WZrC2 in P-6, on the lattice of WTiC2 by DFT-r2SCAN -> density of states N(E) averaged over approximately E$_{F}$ ± 0.4 eV 0.493 states/eV per atom
TiNiCuAl in P63mc by DFT-PBEsol (remark: without LO-TO splitting) -> highest-frequency Γ mode without LO–TO splitting 374 cm^-1
Al1 Fe5 Si4 in P4/mmm by DFT-PBEsol -> bulk modulus K 243 GPa
Ge2 La3 Rh1 Sn3 in P$\bar{6}$2m by DFT-r2SCAN -> unscreened Drude plasma energy 3.04 eV, smallest principal Drude plasma energy ħω_p 2.43 eV, position of the lowest plasmon resonance 13.48 eV, α$_{s}$ (opaque sample) 45 %, daylight transmission at 10 nm thickness 23 %, bandwidth of hyperbolic dispersion 0.00 eV
Co9ZnGa2 in P4/mmm, -4.5% biaxial strain in the (001) plane by PBEsol+SOC -> magnetic moment 1.0 Bohr magnetons per atom
Al3 La1 Sc5 in P6$_{3}$/mcm by DFT-r2SCAN -> magnetic moment 0.0 Bohr magnetons per atom
H1 Si1 in P$\bar{3}$m1, at 300 K by r2SCAN+rVV10 -> lattice thermal conductivity κ$_{L}$ 13 W m⁻¹ K⁻¹, k$_{L}$ (no isotope scattering) 13 W m⁻¹ K⁻¹, lattice heat diffusivity 8.9 mm²/s, constant-volume heat capacity 1.48 MJ/(m³ K)
Al8 In1 in I4/mmm by DFT-HSE06 (remark: doubtful) -> density of states N(E) averaged over approximately E$_{F}$ ± 0.4 eV 0.394 states/eV per atom
Fe1 Pt2 V1 in P4/mmm by DFT-r2SCAN -> size of the spin moment per iron atom with spin-orbit interaction included 3.27 μ_B, size of the spin moment per platinum atom with spin-orbit interaction included 0.19 μ_B
TiO$_{2}$ (101) [I4$_{1}$/amd]/SrSb$_{2}$O$_{6}$ (10$\bar{1}$1) interface by r2SCAN+rVV10 with HSE06 band edges -> VBO (TiO$_{2}$ relative to SrSb$_{2}$O$_{6}$) 0.83 eV, CBO (TiO$_{2}$ relative to SrSb$_{2}$O$_{6}$) -0.43 eV
YZrFe4Si4 in P4/mmm by DFT-r2SCAN -> density of states at the Fermi energy 0.34 per eV per atom
B1 Co2 Zn2 in P4/mbm by DFT-r2SCAN -> per-atom electron population of the occupied Co(3d) states 8.0, occupied Co 3d band centre relative to E$_{F}$ -2.17 eV, per-atom electron population of the occupied Zn(3d) states 10, occupied Zn 3d band centre relative to E$_{F}$ -7.46 eV, per-atom electron population of the occupied B(2p) states 2.9, occupied B 2p band centre relative to E$_{F}$ -3.96 eV
Ag3 Ba2 Bi4 Mg1 in P$\bar{4}$m2 by r2SCAN+rVV10 -> formation energy per atom -0.6 eV/atom
Cu1 Ga1 Se2 in P3m1, electrons as charge carriers by r2SCAN with spin–orbit coupling (remark: The undoped crystal's own electrons and holes change the coefficient by 10 μV/K or more up to 10²⁰ per cm³ at 300 K, up to 10²⁰ at 600 K and up to 10²¹ at 900 K, and the second set's often at heavier doping and lower temperature too. Those values hang on the overlap, and on giving electrons and holes the same relaxation time. r2SCAN can close a real gap. HSE06 gives these bands no gap) -> maximum PF/τ at 300 K 6.5 ×10¹⁰ W/(m K² s), maximum PF/τ at 600 K 23 ×10¹⁰ W/(m K² s), maximum PF/τ at 900 K 46 ×10¹⁰ W/(m K² s)
In1 Pd2 (001) surface in Pnma, 16.5 Å film by DFT-PBEsol -> calculated electronic band gap 0.0 eV
Co1 F11 Na1 Zr2 in C2/m by r2SCAN+U -> NN Zr–F separation 1.95 Å, NN Co–F separation 2.03 Å, NN Na–F separation 2.20 Å
Hf3Zr4TaN8 in R-3m by DFT-r2SCAN -> average volume per atom 12 Å^3/atom
Fe2 Mn1 Ni1 in P4/mmm, at 2.5 GPa by HSEsol -> lowest Γ-point phonon frequency excluding acoustic modes (imaginary reported as negative) 180.0 cm^-1
Si1 Te2 in P$\bar{3}$m1 by vdW-DF-cx -> magnetic moment 0.0 Bohr magnetons per atom
CsNiCl3-type CsCdBr$_{3}$, Cd-on-Cs antisite by r2SCAN+rVV10 with HSE06 band edges -> free-to-bound emission linewidth at 300 K (hole capture in charge state 0) 0.59 eV
Ca2YTe3 in Immm by r2SCAN+rVV10 -> elastic stiffness C11 86.9 GPa, elastic stiffness C12 13.6 GPa, elastic stiffness C13 48.0 GPa, elastic stiffness C22 126 GPa, elastic stiffness C23 13.6 GPa, elastic stiffness C33 87.2 GPa
InGeTaO6 in P-31c by DFT-r2SCAN -> per-atom electron population of the occupied Ge(4p) states 0.9, normalized first moment of the occupied Ge 4p projected density of states about the VBM -4.35 eV, per-atom electron population of the occupied Ta(5d) states 2.2, normalized first moment of the occupied Ta 5d projected density of states about the VBM -3.52 eV, per-atom electron population of the occupied O(2p) states 4.9, normalized first moment of the occupied O 2p projected density of states about the VBM -2.25 eV
orthorhombic SiP by r2SCAN+rVV10 -> bulk modulus K 36 GPa
ordered Mg$_{0.5}$Zn$_{0.5}$Se in Cm, Zn vacancy, site 2a at 0.75 0 0.25 by DFT-HSE06 (remark: further charges may be stable) -> (2+/0) transition level above the valence band 0.64 eV, (2+/0) transition level below the conduction band 2.36 eV, acceptor ionization energy (0/1-) 0.97 eV, (0/1-) acceptor level below the conduction band 2.03 eV, (1-/2-) double acceptor level above the valence band 1.19 eV, (1-/2-) double acceptor level below the conduction band 1.81 eV